cubic GaP(110) on tetragonal BaCu$_2$O$_2$(001)
functional: r2SCAN+rVV10 with HSE06 band edges
VBO (GaP − BaCu$_2$O$_2$): -0.14 eV
CBO (GaP − BaCu$_2$O$_2$): -0.51 eV

trigonal Hf$_2$N$_2$S(0001) on cubic K$_2$PdCl$_6$(111)
functional: r2SCAN+rVV10 with HSE06 band edges
VBO (Hf$_2$N$_2$S − K$_2$PdCl$_6$): 1.74 eV
CBO (Hf$_2$N$_2$S − K$_2$PdCl$_6$): 1.35 eV

orthorhombic KCuO$_2$(010) on tetragonal CuInSe$_2$(110)
functional: r2SCAN+rVV10 with HSE06 band edges
VBO (KCuO$_2$ − CuInSe$_2$): 0.00339 eV
CBO (KCuO$_2$ − CuInSe$_2$): 2.20 eV

monoclinic HfSe$_3$(001) on orthorhombic CaSc$_2$O$_4$(001)
functional: r2SCAN+rVV10 with HSE06 band edges
VBO (HfSe$_3$ − CaSc$_2$O$_4$): 0.922 eV
CBO (HfSe$_3$ − CaSc$_2$O$_4$): -3.45 eV

rhombohedral LaCuO$_2$(01-12) on cubic ZnSe(110), fit 2
functional: r2SCAN+rVV10 with HSE06 band edges
VBO (LaCuO$_2$ − ZnSe): -0.289 eV
CBO (LaCuO$_2$ − ZnSe): 1.19 eV

sillenite-type Bi$_{12}$GeO$_{20}$(100) on monoclinic HfZrO$_4$(001) [ferroelectric hafnia (100)]
functional: r2SCAN+rVV10 with HSE06 band edges
VBO (Bi$_{12}$GeO$_{20}$ − HfZrO$_4$): 0.739 eV
CBO (Bi$_{12}$GeO$_{20}$ − HfZrO$_4$): -1.61 eV

cubic RuS$_2$(100) on tetragonal SrMoO$_4$(001)
functional: r2SCAN+rVV10 with HSE06 band edges
VBO (RuS$_2$ − SrMoO$_4$): 2.95 eV
CBO (RuS$_2$ − SrMoO$_4$): -0.49 eV

Pnma ScAlO3(100) on F-43m GaAs(110)
functional: r2SCAN+rVV10 with HSE06 band edges
VBO (ScAlO$_3$ − GaAs): -3.63 eV
CBO (ScAlO$_3$ − GaAs): 1.60 eV

orthorhombic MgB$_4$(001) on monoclinic SrAl$_4$O$_7$(100)
functional: r2SCAN+rVV10 with HSE06 band edges
VBO (MgB$_4$ − SrAl$_4$O$_7$): 4.41 eV
CBO (MgB$_4$ − SrAl$_4$O$_7$): -0.503 eV

tetragonal Sr$_2$TiO$_4$(001) on cubic NbRuSb(100)
functional: r2SCAN+rVV10 with HSE06 band edges
VBO (Sr$_2$TiO$_4$ − NbRuSb): -2.26 eV
CBO (Sr$_2$TiO$_4$ − NbRuSb): 0.278 eV

rhombohedral B(10-11) on hexagonal CdSe(10-10)
functional: r2SCAN+rVV10 with HSE06 band edges
VBO (B − CdSe): 1.36 eV
CBO (B − CdSe): 1.96 eV

P-3m1 Ge2Sb2Te5(0001) on Fm-3m PbSe(100), fit 2
functional: r2SCAN+rVV10 with HSE06 band edges
VBO (Ge$_2$Sb$_2$Te$_5$ − PbSe): -0.191 eV
CBO (Ge$_2$Sb$_2$Te$_5$ − PbSe): -0.169 eV